KPr(SO$_4$)$_2$ (P-1, #2) by r2SCAN meta-GGA -> average on-site force constant of K 48 N/m, average on-site force constant of Pr 186 N/m, average on-site force constant of S 1237 N/m, average on-site force constant of O 361 N/m
grumiplucite (Bi2HgS4) (C2/m), electrons by r2SCAN + SOC (remark: The undoped crystal's own electrons and holes change the coefficient by 10 μV/K or more up to 10¹⁸ per cm³ at 900 K, and the second set's often at heavier doping and lower temperature too. Those values hang on the gap, and on giving electrons and holes the same relaxation time. r2SCAN usually makes a gap too narrow. HSE06 gives these bands a gap of 1.35 eV) -> peak thermoelectric power factor per relaxation time at room temperature 3.3 ×10¹⁰ W/(m K² s), peak thermoelectric power factor per relaxation time at 600 K 8.2 ×10¹⁰ W/(m K² s), peak thermoelectric power factor per relaxation time at 900 K 13 ×10¹⁰ W/(m K² s)
C (Fd-3m), +3.38% shear strain between [001] and [110] by N12 -> wavenumber of the lowest-lying optical phonon at the Brillouin zone centre (negative if imaginary) 1252 cm⁻¹, mean clamped-ion dielectric constant 6.485, long-wavelength index of refraction (isotropic average) 2.547; vs measured: unstrained C (diamond, Fd-3m): electronic permittivity 5.76, refractive index 2.42 (visible light)
AuInTe$_2$ (P1, #1), -0.8% (001) biaxial strain by r2SCAN meta-GGA (remark: doubtful) -> mean clamped-ion dielectric constant 10.06, long-wavelength index of refraction (isotropic average) 3.172; vs measured: AuInTe2 (chalcopyrite, I-42d): refractive index 3.3 (film, at 650 nm)